tetragonal Mn3Ge in I4/mmm; r2SCAN; lightness (L*): 77; CIELAB a*: 0.00; b* coordinate in CIELAB colour space: 4; C*: 4
Mg4TeSe3 in R3m; r2SCAN+rVV10; density ρ: 3.45 g/cm^3; E_compound − E_competing phases: 37 meV per atom; cohesive energy per atom: 3.56 eV atom⁻¹
rhombohedral zinc beryllium sulfide (Zn3BeS4) in R3m, holes; HSE06+SOC; maximum S²σ/τ at 300 K: 8.1 ×10¹⁰ W/(m K² s); maximum S²σ/τ at 600 K: 23 ×10¹⁰ W/(m K² s); maximum S²σ/τ at 900 K: 45 ×10¹⁰ W/(m K² s)
triclinic Sr2V2O7 (001), outermost layer O, subsurface SrO3, from the bulk band edges; r2SCAN; E_vac − E_VBM: 6.69 eV